compound  symmetry  system  theory  remark  result  lab value
Ba1 O8 Te1 V2  C2/m  -  DFT-r2SCAN  -  energy above hull 63 meV/atom; cohesive energy 5.37 eV/atom; density 4.14 g/cm³; formation energy with spin-orbit coupling -2.335 eV/atom  -
Ta3 Zr5  P4/mmm  -  DFT-PBEsol  -  lowest optical phonon at the zone centre (negative if imaginary) 42.64 cm⁻¹  -
Cs2Li2PuTe4  C2/m  -  r2SCAN+rVV10  -  energy above hull 6 meV/atom; cohesive energy 3.34 eV/atom; density 5.40 g/cm³; formation energy with spin-orbit coupling -1.283 eV/atom  -
Ca2 O5 W1  C2  valence-band holes  r2SCAN + spin-orbit coupling  -  highest power factor over relaxation time (300 K) 15 ×10¹⁰ W/(m K² s); highest power factor over relaxation time (600 K) 30 ×10¹⁰ W/(m K² s); highest power factor over relaxation time (900 K) 35 ×10¹⁰ W/(m K² s)  -
bismuthinite (Bi2S3)  -  -  PET-OMat (a learned potential that was trained on PBE), at its own relaxed structure and not DFT's  -  formation energy -0.33 eV per atom  formation enthalpy -143.1 kJ/mol (orthorhombic, 298 K)
Au1 La2 Pt1  P2_1/m  -  DFT-r2SCAN  metallic, and in good metals electrons carry most of the heat  bulk over shear modulus 4.25; longitudinal sound speed 3.12 km/s; transverse sound speed 1.32 km/s; mean sound speed 1.49 km/s; Debye temperature 149 K; minimum lattice thermal conductivity 0.36 W/(m K)  -
La2 Mo1 O6  I4_1/acd  O_i, under the most favorable growth conditions for the defect  r2SCAN with HSE06 band edges  -  formation energy with Fermi level at valence band top (charge +1) 1.21 eV; formation energy with Fermi level at valence band top (charge 0) 2.17 eV; formation energy with Fermi level at valence band top (charge -1) 4.92 eV; formation energy with Fermi level at valence band top (charge -2) 6.55 eV  -
B3 Fe5  I4/mcm  -  DFT-r2SCAN  -  plasma frequency 4.28 eV; rms Fermi velocity 3.71 ×10⁵ m/s; resistivity times mean free path 10.9 ×10⁻¹⁶ Ω m²; lowest plasma frequency 4.03 eV; highest plasma frequency 4.40 eV; resistivity times mean free path along best axis 10.3 ×10⁻¹⁶ Ω m²  -
LiSr2AgO4  P4/mmm  -  SevenNet-l3i5 (machine-learned potential)  -  shear modulus (Hill average) 40.38 GPa; Young's modulus (Hill average) 102.6 GPa; elastic constant C11 190.9 GPa; elastic constant C12 40.36 GPa; elastic constant C13 19.50 GPa; elastic constant C33 142.1 GPa  -
Ag1 H6 Ir1 Li2  P-3m1  -  SG4  -  volume 10.3 Å³ per atom  -
C1 N5 O2 Rb1  Cc  -  G0W0+BSE  -  binding energy of the lowest direct exciton 3.860 eV; energy of the lowest bright exciton 4.814 eV  -
Br10 Pd1 Y6  P-1  -  r2SCAN+rVV10  -  bulk over shear modulus 1.59; longitudinal sound speed 3.02 km/s; transverse sound speed 1.77 km/s; mean sound speed 1.96 km/s; Debye temperature 186 K; minimum lattice thermal conductivity 0.37 W/(m K)  -
Pd1 S1 Sc2  Cmcm  -  r2SCAN+rVV10  -  net magnetic moment 0.00 μB per atom  -
B4 Ni6 Sc1  I-42m  -  DFT-r2SCAN  -  absorption of a small sphere in water (400 to 700 nm) 17 μm²/μm³; absorption of a small sphere in water (700 to 1350 nm) 4.2 μm²/μm³  -
Fe2 Ni1 Si1  Imm2  -  HSE12  -  volume 11.3 Å³ per atom  -
Cu1 Ga1 Rh2  P4/mmm  -  DFT-r2SCAN  -  states at the Fermi level per eV per atom of its element (Rh 4d) 1.57; states at the Fermi level per eV per atom of its element (Cu 3d) 0.90; states at the Fermi level per eV per atom of its element (Ga 4s) 0.038; states at the Fermi level per eV per atom of its element (Ga 4p) 0.10  -
Ge3 Si1 Sn2  P3m1  -  optB86b-vdW  -  volume 27.0 Å³ per atom  -
BaCd  Pm-3m  -  DFT-r2SCAN  -  interband ε2 (3 eV) 3.4; interband ε2 (5 eV) 2.1  -
As1 Ga3 P2  Pmn2_1  -  DFT-r2SCAN  -  volume 21.0 Å³ per atom  -
Ge1 O4 Si3 Sr12  Pm  -  DFT-PBEsol  doubtful: the gap is so narrow that the bands may be inverted  hole mass (harmonic mean over directions) 0.140 m_e  -
Al3 B4 Nd1 O12  R32  -  DFT-r2SCAN  -  mean electron effective mass 3.00 electron masses  -
NbWSe2Te2  P3m1  -  rev-vdW-DF2  -  lattice constant a 3.490 Å; lattice constant c 27.00 Å  -
La1 Li3 Te3  R-3  -  r2SCAN+rVV10  -  rms displacement at 298 K (Li, c) 0.149 Å; rms displacement at 298 K (Li, perpendicular to c) 0.156 Å; rms displacement at 298 K (La, c) 0.103 Å; rms displacement at 298 K (La, perpendicular to c) 0.106 Å; rms displacement at 298 K (Te, c) 0.117 Å; rms displacement at 298 K (Te, perpendicular to c) 0.120 Å  -
Am1 B2 O6 Sc1  R-3  -  DFT-r2SCAN  -  electron density of states mass 4.7 m_e; effective density of conduction states at 300 K 2.6e+20 per cm³; distance to the next conduction band of its spin 2.64 eV; distance to the conduction bottom of the other spin 2.40 eV; hole mass 7.2 m_e; hole density of states mass 5.0 m_e  -
In2Se  P63/mmc  (0001) surface, 5.6 Å film  r2SCAN-L  -  surface ionization energy 4.73 eV  -
S1 Sb2 Se2  Pnma  (100) slab  r2SCAN+rVV10  -  surface ionization energy 5.44 eV  -
C1 O7 Si1 Y2  P-1  -  DFT-r2SCAN  -  specific heat at 300 K 0.552 J/(g K)  -
LaCuOS(102)/CdTe(110) interface  -  -  r2SCAN+rVV10  -  work of separation 0.38 J/m²; shortest distance across 2.27 Å; interface dipole -0.46 eV  -
CaMgS2  Cmcm  (001) surface, 10.9 Å film  DFT-PBEsol  -  surface energy 0.35 J/m²  -
Fm-3m SrTe(100) on P21/c ZrO2(11-1)  -  -  r2SCAN+rVV10  -  work of separation 0.611 J/m²; shortest distance across 2.44 Å; interface dipole -0.273 eV  -
TiN(100)/MgO(100) interface  -  -  r2SCAN+rVV10  this method failed a lab check: work of separation  work of separation 2.51 J/m²  -
C11H11N9O3  P-1  -  r2SCAN+rVV10  -  hole mass (at 6° from [10−1]) 3.5 m_e; hole mass (at 20° from the normal to the ac plane) 14 m_e; hole mass (at 14° from [111]) 32 m_e  -